{"compound": "HgInGaSe₄", "space_group": "I4̄", "method": "r2SCAN+rVV10 shifted to the HSE06 gap", "calculated onset above band gap [eV]": 0.04, "onset of direct absorption at 10 per μm [eV]": 2.86, "direct absorption at 589 nm [per μm]": 4.6, "efficiency of an ideal solar cell 0.5 μm thick by direct absorption [%]": 27.5}
{"compound": "Sr₆MgW₄O₁₈", "space_group": "P1", "method": "r2SCAN+U shifted to the HSE06 gap", "calculated onset above band gap [eV]": 0.07, "onset of direct absorption at 10 per μm [eV]": 4.55, "direct absorption at 589 nm [per μm]": 0.18, "efficiency of an ideal solar cell 0.5 μm thick by direct absorption [%]": 13.8}
{"compound": "RbCmSe₄", "space_group": "P4/nbm", "method": "r2SCAN+rVV10 shifted to the HSE06 gap", "calculated onset above band gap [eV]": 0.99, "onset of direct absorption at 10 per μm [eV]": 2.73, "direct absorption at 589 nm [per μm]": 0.00, "efficiency of an ideal solar cell 0.5 μm thick by direct absorption [%]": 8.0}
{"compound": "Nb₃O₇F", "space_group": "Cmmm", "method": "r2SCAN shifted to the HSE06 gap", "calculated onset above band gap [eV]": 1.22, "onset of direct absorption at 10 per μm [eV]": 3.49, "direct absorption at 589 nm [per μm]": 0.00, "efficiency of an ideal solar cell 0.5 μm thick by direct absorption [%]": 1.1}